Simulation summary

We ran SevenNet-0 (machine-learned potential) on monoclinic Zn2CdBeTeSe3 in Pm and found that its formation energy is -0.6 eV/atom.
When Hf2Pt2SnGe in Pm is calculated with DFT (r2SCAN), the mean Bader charge (Hf) is 1.84 e, the mean Bader charge (Pt) is -1.87 e, the mean Bader charge (Sn) is 0.17 e and the mean Bader charge (Ge) is -0.11 e.
When LiAsF6·3H2O in P63mc is calculated with hybrid DFT (HSE06), the computed band gap is 6.3 eV.
When (C6H4O2)(C6I2F4) in P-1 is calculated with r2SCAN+rVV10, the bulk over shear modulus is 2.39, the longitudinal sound speed is 2.70 km/s, the transverse sound speed is 1.40 km/s, the mean sound speed is 1.56 km/s, the Debye temperature is 196 K and the minimum lattice thermal conductivity is 0.54 W/(m K).
Measurements on KBr (Fm-3m) find a static permittivity of 4.8 (298 K, at 2 MHz). We ran DFT (PBEsol) on rock-salt KBr in Fm-3m and found that its static dielectric constant is 5.
When hexagonal calcium gold carbide Ca3Au2C16 in P6/mmm is calculated with DFT (r2SCAN), the density is 4.45 g/cm³, the energy above competing phases is 47 meV/atom, the cohesive energy is 6.57 eV/atom and the states at Fermi level is 0.27 per eV per atom.
When RbK2AgF4 in Cmcm is calculated with r2SCAN + SOC, the valence spin splitting is 0.00 meV, the valence spin splitting coefficient α is 0.00 eV Å, the conduction spin splitting is 0.00 meV and the conduction spin splitting coefficient α is 0.00 eV Å.
We ran DFT (r2SCAN) on rhombohedral CdNdPO in R-3m and found that its field gradient Vzz (Cd) is 8.48 ×10²¹ V/m², its field gradient's asymmetry (Cd) is 0.00, its field gradient Vzz (P) is 1.55 ×10²¹ V/m², its field gradient's asymmetry (P) is 0.00, its field gradient Vzz (O) is -1.95 ×10²¹ V/m² and its field gradient's asymmetry (O) is 0.00.
When Fm-3m CaF2(111) on P-3m1 La2O3(0001) is calculated with r2SCAN+rVV10 with HSE06 band edges, the valence offset (film less substrate) is -2.53 eV and the conduction offset (film less substrate) is 1.69 eV.
When triclinic rubidium vanadium molybdenum oxide RbV2MoO8 in P-1 is calculated with r2SCAN+U, the quadrupole coupling size (V) is 3.16 MHz, the highest NQR line (V) is 0.646 MHz, the field gradient Vzz (Mo) is 5.19 ×10²¹ V/m², the field gradient's asymmetry (Mo) is 0.16, the quadrupole coupling size (Mo) is 2.76 MHz and the highest NQR line (Mo) is 0.824 MHz.
We ran hybrid DFT (HSE06) on triclinic LaBN2 in P-1 and found that its computed least direct gap is 3.41 eV and its computed band gap with spin-orbit coupling is 3.25 eV.
We ran r2SCAN+U on Ga2AlCrO6 in R3 and found that its Curie Weiss temperature is -5.0 K.
We ran DFT (r2SCAN) on orthorhombic NbPS in Immm and found that its interband ε2 (3 eV) is 18 and its interband ε2 (5 eV) is 16.
When triclinic MgV2P2O10H2 in P-1 is calculated with r2SCAN+U, the energy above hull is 0.0 meV/atom and the density is 3.28 g/cm³.
When Ba2AlH7 in C2/c (at 300 K) is calculated with DFT (r2SCAN), the cubic forces at classical thermal displacements percent of harmonic is 21, the four phonon percent of heat carrying phonons scattering is 8 and the tunnelling percent of conductivity is 5.
When the cubic tin sulfide SnS(201) surface in P213 is calculated with r2SCAN+rVV10, the surface energy is 0.5 J/m2.
When orthorhombic gallium aluminum antimonide GaAl4Sb5 in Imm2 is calculated with r2SCAN+rVV10, the percent change of axes for 1 percent of volume (a) is 0.34, the percent change of axes for 1 percent of volume (b) is 0.34 and the percent change of axes for 1 percent of volume (c) is 0.32.
We ran r2SCAN+D3(BJ) on monoclinic indium tantalum oxide InTaO4 in C2/m and found that its static dielectric constant is 11.
When orthorhombic barium manganese uranium telluride Ba2MnUTe5 in Cmc21 is calculated with r2SCAN+rVV10, the volume is 36 Å³/atom.
When H(i) in tetragonal Ga2MgSiN4 in I-42m (defect formation energy minimized over growth conditions) is calculated with r2SCAN with HSE06 band edges, the formation energy with Fermi level at valence band top (charge +1) is -0.43 eV and the formation energy with Fermi level at valence band top (charge -1) is 5.87 eV.
When monoclinic Ti-Mn-In compound Ti3Mn8In in Cm is calculated with DFT (r2SCAN), the elastic constant (C11) is 168 GPa, the elastic constant (C12) is 12.6 GPa, the elastic constant (C13) is 26.1 GPa, the elastic constant (C22) is 187 GPa, the elastic constant (C23) is 11.0 GPa and the elastic constant (C33) is 198 GPa.
We ran DFT (r2SCAN) on cubic Nb-Co-Ni-Ga compound NbCoNiGa in F-43m and found that its absorption of a small sphere in water (400 to 700 nm) is 8.8 μm²/μm³ and its absorption of a small sphere in water (700 to 1350 nm) is 5.0 μm²/μm³.
When the trigonal Ca2TeBr2(0001) surface in P-3m1 is calculated with r2SCAN+rVV10, the surface ionization energy is 6.0 eV.
When orthorhombic NbAgSiS4 in Amm2 is calculated with r2SCAN+rVV10, the formation energy is -0.8 eV/atom.